Computed values

formula; space group; case; method; remark; result
orthorhombic SeTe2Zn3; Pmm2, No. 25; -; r2SCAN; -; "lowest zone-center optical phonon frequency (negative if imaginary) 40.20 cm⁻¹; lattice thermal conductivity at 300 K, averaged over x, y and z 10.27 W/(m·K); average κ_L at 300 K (isotopically pure) 10.62 W/(m·K)"
monoclinic Ge2La6Se3Si; C2/m, No. 12; -; r²SCAN+rVV10; -; "nearest-neighbour bond length d(La–Si) 3.05 Å; nearest-neighbour bond length d(La–Ge) 3.06 Å; nearest-neighbour bond length d(La–Se) 3.14 Å"
Fm-3m Cu(100) on P63/mmc AgAlO2(10-10); -; -; r²SCAN+rVV10 with HSE06 band edges; this method failed a lab check: a barrier's change between two metals on one substrate; "electron injection barrier 1.20 eV; hole injection barrier 1.68 eV"
monoclinic BaH2In2Sn2Sr; Pm, No. 6; 1/1 SL; PBEsol; -; cell volume per atom 24.6 Å³/atom